| Crystal | Symmetry | Theory | Result |
|---|---|---|---|
| TiNbWN3 | P-6 | MACE-MPA-0 (machine-learned potential) | unit cell volume (Z = 1) 60.71 Å³; volume per atom 10.12 Å³ |
| Ir₂PtSi₄Ti | No. 6 | r²SCAN | unit cell volume (8 atoms) 121.7 Å³ |
| Cd₆SSe₅ | No. 65 | r²SCAN | unit cell volume 540.9 Å³; number of formula units Z 2 |
| CsEu(SO4)2 | P-3 | r²SCAN | unit cell volume (Z = 1) 219.4 Å³ |
| Al₃In₃S₄Se₂ | No. 1 | PET-OMAD-S (machine-learned potential) | unit cell volume 250.5 Å³; number of atoms in the cell 12 |
| CaMg₃ | No. 225 | LDA | unit cell volume 388.2 Å³; number of atoms in the cell 16; volume per atom 24.26 Å³ |
| C₂NbSi | No. 186 | GGA-PBEsol | unit cell volume (8 atoms) 97.02 Å³ |
| L21 Co₂MnSb | - | SevenNet-0 (machine-learned potential) | unit cell volume 216.9 Å³; number of formula units Z 4; volume per atom 13.56 Å³ |
| GaO₆SbSr₂ | No. 127 | MACE-MPA-0 (machine-learned potential) | unit cell volume 254.9 Å³; number of atoms in the cell 20; volume per atom 12.75 Å³ |
| CoNi₅Pt₂ | No. 139 | MACE-MPA-0 (machine-learned potential) | unit cell volume (16 atoms) 197.7 Å³ |
| Au₂GaS₃ | No. 9 | N12 | unit cell volume 526.6 Å³; number of formula units Z 4; volume per atom 21.94 Å³ |
| Hg₂OS | No. 1 | r2SCAN+rVV10 | unit cell volume (Z = 20) 1662 Å³; volume per atom 20.77 Å³ |
| Ni2Cu2Al | I4/mmm | PET-OMat-S (machine-learned potential) | unit cell volume (10 atoms) 116.4 Å³ |
| MgSc2SiO6 | P-6m2 | GGA-PBEsol | unit cell volume (10 atoms) 106.4 Å³; volume per atom 10.64 Å³ |
| B₂Mn | No. 191 | GGA-PBEsol | unit cell volume (3 atoms) 22.29 Å³ |
| Cd₂MgO₁₂Sn₄Zn | No. 146 | MACE-MPA-0 (machine-learned potential) | unit cell volume (hexagonal axes) 755.0 Å³; number of atoms in the cell 60 |